Calculated properties

Within HSE06+SOC, electrons in Y3ScO6 (space group Ia-3) is found to have a thermopower S with 1e+18 carriers/cm³ at 900 K of -582 μV/K, a thermopower S with 1e+19 carriers/cm³ at 900 K of -385 μV/K, a thermopower S with 1e+20 carriers/cm³ at 900 K of -197 μV/K and a thermopower S with 1e+21 carriers/cm³ at 900 K of -56 μV/K.

InGa4Sb5 (space group R3m) (at 300 K) was studied in r2SCAN+rVV10, where its lattice thermal conductivity κL of an individual 100 nm crystallite along the a axis equals 7.6 W/m-K, its intragrain lattice thermal conductivity along b for a grain size of 100 nm equals 7.6 W/m-K and its c-axis lattice thermal conductivity of a single 100 nm grain equals 3.6 W/m-K.

Within r2SCAN+rVV10 with HSE06 band edges, Ima2 Ba2In2O5(100) on Fd-3m Si(100) is found to have a valence band offset of Ba2In2O5 with respect to Si of -1.66 eV and a conduction band offset of Ba2In2O5 with respect to Si of -0.59 eV.

Within HSE06, PuAgKS3 (space group P21/m) is found to have a computed band gap Eg of 1.05 eV.

The (10-14) surface plane of ErNaSe2 (space group R-3m) (Se termination above NaEr, from the bulk band edges) was studied in r²SCAN (remark: 4f levels left out), where its surface EA equals 2.94 eV.

Cr2FeRbO8 (space group Pnma) was studied in r2SCAN+U, where its hole eff. mass (b direction) equals 4.0 m₀, its mh* (∥ a) equals 13 m₀ and its effective mass of holes in the c direction equals 42 m₀.

Within HSE06, a substitutional Al impurity at the Zr site in lakargiite (ZrCaO3) is found to have a (+3/+1) defect level above the top of the valence band of 1.17 eV, a (+3/+1) defect level below the bottom of the conduction band of 4.49 eV, a (+1/−1) defect level above the top of the valence band of 1.23 eV and a (+1/−1) defect level below the bottom of the conduction band of 4.43 eV.

CaNaPO4 (space group Cmcm) was studied in r²SCAN, where its number of 3p electrons per phosphorus atom in filled states equals 1.1, its normalized first moment of the occupied P 3p projected density of states about the VBM equals -4.75 eV, its number of 2p electrons per oxygen atom in filled states equals 5.2 and its normalized first moment of the occupied O 2p projected density of states about the VBM equals -2.45 eV.